{"compound": "KVB2O6", "space_group": "Cm", "method": "DFT (r2SCAN)", "heat of formation [eV/atom]": -2.52}
{"compound": "SrLaBr5", "space_group": "P21/c", "method": "Slack's formula on r2SCAN's elastic constants", "lattice thermal conductivity at 300 K from the Slack model [W/m-K]": 0.5}